Simulation summary

Calculations on Li₃Hf₂ZrSe₆ in P3̄1m with DFT-HSE06 yield a bulk elastic modulus of 57 GPa.

With DFT-HSE06, we obtain for RuOsBe₂Ge₂ in P4mm a calculated minimum direct energy gap of 1.01 eV.

Calculations on Ba₂MnF₆ in P3̄m1 with r2SCAN+U yield a mean Bader charge on barium atoms of 1.72 e, a mean Bader charge on manganese atoms of 1.62 e and a mean Bader charge on fluorine atoms of -0.85 e.

Calculations on electrons in the conduction band of Al₂GeS in I4̄2d with r2SCAN + spin-orbit coupling yield a peak τ-scaled power factor σS²/τ at 300 K of 5.3 ×10¹⁰ W/(m K² s), a peak τ-scaled power factor σS²/τ at 600 K of 18 ×10¹⁰ W/(m K² s) and a peak τ-scaled power factor σS²/τ at 900 K of 35 ×10¹⁰ W/(m K² s).

With r2SCAN+U, we obtain for CoMn₄O₈ in C2/m a bulk elastic modulus of 110 GPa.

With r2SCAN+rVV10, we obtain for Tl₂TaBr₂Cl₄ in C2/m a magnitude of the spin contribution to the tantalum magnetic moment in the presence of SOC of 0.51 μ_B.

With r2SCAN+rVV10, we obtain for TaO₂(100) grown on IrO₂(100) a work of interfacial separation of 3.64 J/m2, a shortest nearest-neighbour distance across the interface of 1.85 Å and a work function of the film minus that of the substrate of -1.14 eV.

Calculations on ordered Ga₀.₇₅Al₀.₂₅N in P4̄3m with DFT-r2SCAN yield an ω_LO,max of 792 cm-1.